When scheelite SrWO4 (I41/a) is calculated with LDA, the unit-cell volume (24 atoms) is 332.1 Å³ and the volume per atom is 13.84 Å³.
When chalcopyrite cadmium germanium diphosphide is calculated with revPBE+D3, the cell volume V is 349.8 Å³ and the number of formula units Z is 4.